Calculated properties

SnGe6Se3Te4 (R3m, #160)
functional: r²SCAN+rVV10
unit cell volume (hexagonal axes): 1087 Å³
number of formula units Z: 3

TiTa4W3 (Pmmm)
functional: DFT (r2SCAN)
unit cell volume: 135.4 Å³
number of atoms in the cell: 8
volume per atom: 16.93 Å³

RuPd3Ir2Si3 (Amm2, #38)
functional: PET-OMat-S (machine-learned potential)
unit cell volume: 258.4 Å³
number of atoms in the cell: 18

Nb6WZn (I4/mmm, #139)
functional: DFT-PBEsol
unit cell volume (Z = 2): 270.4 Å³
volume per atom: 16.90 Å³

NaGaGeSe4 (I-4, #82)
functional: PET-OMAD-S (machine-learned potential)
unit cell volume (Z = 2): 384.4 Å³
volume per atom: 27.46 Å³

BaYb3Si5 (Cmcm, #63)
functional: r²SCAN+rVV10
unit cell volume: 802.4 Å³
number of atoms in the cell: 36
volume per atom: 22.29 Å³

Ti7Ni16Si6 (Fm-3m, #225)
functional: r²SCAN+rVV10
unit cell volume (Z = 4): 1376 Å³
volume per atom: 11.86 Å³

Mn6GePo4 (I4/mmm)
functional: r²SCAN+rVV10
unit cell volume: 588.1 Å³
number of atoms in the cell: 22
volume per atom: 26.73 Å³

Ca3Ag3P2As (P-62m, #189)
functional: WC
unit cell volume (Z = 1): 179.5 Å³
volume per atom: 19.95 Å³

Rb2CuMnCl6 (P42/mnm, #136)
functional: DFT-PBE
unit cell volume (20 atoms): 527.8 Å³
volume per atom: 26.39 Å³

W3MoSi8 (Cmmm)
functional: DFT-PBE
unit cell volume: 328.5 Å³
number of atoms in the cell: 24
volume per atom: 13.69 Å³

Sn4Te3Se (Cmmm)
functional: r²SCAN+rVV10
unit cell volume: 487.4 Å³
number of formula units Z: 2

Ga2SiSe (I-42d, #122)
functional: DFT-PBEsol
unit cell volume (Z = 4): 367.2 Å³

MnGa2Al6 (P-6, #174)
functional: PET-OMat-S (machine-learned potential)
unit cell volume: 145.4 Å³
number of atoms in the cell: 9

DyMnGe (Pnma, #62)
functional: DFT-PBE
unit cell volume: 231.5 Å³
number of formula units Z: 4
volume per atom: 19.29 Å³

Cd5SeTe4 (R3m)
functional: bond-order (force field)
unit cell volume (hexagonal axes): 979.8 Å³
number of formula units Z: 3

PbCaZr2O6 (P4/mmm, #123)
functional: MACE-MPA-0 (machine-learned potential)
unit cell volume (10 atoms): 146.4 Å³

NaSbSe2 (R-3m, #166)
functional: r²SCAN+rVV10
unit cell volume (hexagonal axes, 12 atoms): 304.4 Å³

SnSbP (Cm, #8)
functional: r²SCAN+rVV10
unit cell volume: 321.8 Å³
number of formula units Z: 4
volume per atom: 26.82 Å³

In6S2Se2Te5 (C2/m)
functional: r²SCAN+D3(BJ)
unit cell volume (30 atoms): 856.9 Å³

delafossite CuRhO2
functional: DFT (r2SCAN)
unit cell volume (hexagonal axes): 141.1 Å³
number of atoms in the cell: 12

Li5Sn2Bi (P4/mmm, #123)
functional: r²SCAN+rVV10
unit cell volume (8 atoms): 155.4 Å³

Mn3FeV2F12 (P2, #3)
functional: r²SCAN+U
unit cell volume: 223.9 Å³
number of atoms in the cell: 18

Na2CdGe2Se6 (Cc, #9)
functional: DFT (r2SCAN)
unit cell volume (44 atoms): 1226 Å³
volume per atom: 27.87 Å³